Computed values

DFT (PBEsol) gives hexagonal CaCuBi [P6₃mc, No. 186] a lowest optical phonon at the zone centre (negative if imaginary) of 70.87 cm⁻¹.

DFT (PBEsol) predicts that orthorhombic Ir₂RhAl₃ [Cmmm, No. 65] (under biaxial strain of +2% in the (001) plane, other dimensions fixed) has a lowest optical phonon at the zone centre (negative if imaginary) of 100.9 cm⁻¹.

WC gives rhombohedral CaHOF [R3m, No. 160] ((0001)-plane biaxial strain: +1.6%) an energy relative to the unstrained cell of 2.600 meV/atom and a mean in-plane stress, positive in tension of 1.972 GPa.

r2SCAN with HSE06 band edges predicts that interstitial H in La3CuGeS7 [P63] (in the growth that favours it most) has a formation energy with Fermi level in mid gap of 1.69 eV.

hybrid DFT (HSE06) gives tetragonal Na₆Be₂O₅ [P4₂/mnm, No. 136] a computed least direct gap of 3.88 eV and a computed band gap with spin-orbit coupling of 3.58 eV.

DFT (r2SCAN) gives Fe6SnSi [P4/mmm] a net magnetic moment of 1.9 μB/atom.

DFT (r2SCAN) gives BaCuP [P63/mmc] a permittivity at 633 nm (ε1) of 13 and a permittivity at 633 nm (ε2) of 12.

DFT (r2SCAN) predicts that double perovskite Ba2ScTaO6 [Fm-3m] has a density of 7.09 g/cm³, an energy above competing phases of -103 meV/atom and a cohesive energy of 6.81 eV/atom.